SrMg2Pd3 (P6/mmm)
functional: r2SCAN meta-GGA
absorption cross section per unit volume of a small sphere in water from 400 to 700 nm: 29 μm²/μm³
absorption cross section per unit volume of a small sphere in water from 700 to 1350 nm: 3.1 μm²/μm³

ScPd2Zn2 (C2/m)
functional: r2SCAN meta-GGA
absorption cross section per unit volume of a small sphere in water from 400 to 700 nm: 21 μm²/μm³
absorption cross section per unit volume of a small sphere in water from 700 to 1350 nm: 5.0 μm²/μm³

ZrScSeS (R3m)
functional: r2SCAN meta-GGA
absorption cross section per unit volume of a small sphere in water from 400 to 700 nm: 31 μm²/μm³
absorption cross section per unit volume of a small sphere in water from 700 to 1350 nm: 6.6 μm²/μm³

Au4Mg2Ca (I4/mmm)
functional: r2SCAN meta-GGA
absorption cross section per unit volume of a small sphere in water from 400 to 700 nm: 18 μm²/μm³
absorption cross section per unit volume of a small sphere in water from 700 to 1350 nm: 4.8 μm²/μm³

Rh7Yb4As6 (Im-3m)
functional: r2SCAN meta-GGA
absorption cross section per unit volume of a small sphere in water from 400 to 700 nm: 17 μm²/μm³
absorption cross section per unit volume of a small sphere in water from 700 to 1350 nm: 5.3 μm²/μm³